Bi8Te9 (R-3m) | LDA | unit cell volume (hexagonal axes, 51 atoms) 1694 Å³
Cs2LiAsO4 (Cmc2_1) | PBE | unit cell volume (32 atoms) 632.3 Å³
NaAu2P (P4/nmm) | HSEsol | unit cell volume (Z = 2) 167.5 Å³
Sn2BiSbTe5 (R3m) | LDA | unit cell volume (hexagonal axes, 27 atoms) 868.2 Å³ | volume per atom 32.16 Å³
LiAgHgI4 (P222) | r²SCAN | unit cell volume (Z = 1) 264.4 Å³
Cu(BF4)F (C2/c) | r²SCAN | unit cell volume (Z = 4) 341.9 Å³
TiNbGaAl (Pmmm) | vdW-DF3-opt2 | unit cell volume 63.50 Å³ | number of atoms in the cell 4
RbAuC2 (P4/mmm) | HSE06 | unit cell volume 108.1 Å³ | number of atoms in the cell 4
orthorhombic MgGeN2 | PBEsol | unit cell volume (16 atoms) 188.7 Å³
KInS2 (I-42d) | PET-OMAD-S (machine-learned potential) | unit cell volume (Z = 4) 454.6 Å³
Pt5Cu (P-62m) | PBEsol | unit cell volume 87.56 Å³ | number of atoms in the cell 6
NaBiTi2O6 (R3) | r²SCAN | unit cell volume (hexagonal axes, 30 atoms) 352.6 Å³ | volume per atom 11.75 Å³